With BLYP, we obtain for lithium metathiogermanate (Li₂GeS₃) [Imm2] a unit-cell volume of 259.1 Å³, a number of formula units Z of 2 and a volume per atom of 21.59 Å³.

Calculations on AlGaSnBi₂ [I-4m2] with DFT-PBEsol yield a volume of the unit cell of 254.5 Å³ and a number of formula units Z of 2.

Calculations on Fe₂HfSe₄ [P4₁22] with r²SCAN+rVV10 yield a unit-cell volume of 621.3 Å³ and a number of formula units Z of 4.

Calculations on FrGaP [Immm] with PET-MAD-S 1.6 (machine-learned potential) yield a cell volume of 412.0 Å³ and a number of atoms in the cell of 12.

Calculations on PdCu2Au2 [C2/m] with DFT (r2SCAN) yield a volume of the conventional unit cell (10 atoms) of 147.3 Å³ and a volume per atom of 14.73 Å³.

Calculations on Sb₂Se₂Te [R-3m] with r²SCAN+D3(BJ) yield a unit cell volume (hexagonal axes, 15 atoms) of 431.8 Å³ and a volume per atom of 28.78 Å³.

Calculations on Ni₄TiGeO₈ [Immm] with r²SCAN+U yield a unit cell volume of 291.2 Å³ and a number of atoms in the cell of 28.

With DFT (r2SCAN), we obtain for silica (SiO₂) [P2₁] a conventional cell volume of 179.4 Å³ and a number of atoms in the cell of 12.

With DFT (r2SCAN), we obtain for YNi4Ga2Al [R-3m] a cell volume V (hexagonal axes) of 340.9 Å³ and a number of atoms in the cell of 24.

With SevenNet-l3i5 (machine-learned potential), we obtain for LiCu₈ [I4/mmm] a unit cell volume (18 atoms) of 213.5 Å³.

Calculations on Ho(OH)2Cl [P21/m] with optB86b-vdW yield a unit-cell volume of 139.3 Å³ and a number of formula units Z of 2.

Calculations on Ge3SeS5 [P3m1] with rVV10 yield a conventional cell volume of 188.6 Å³, a number of formula units Z of 1 and a volume per atom of 20.96 Å³.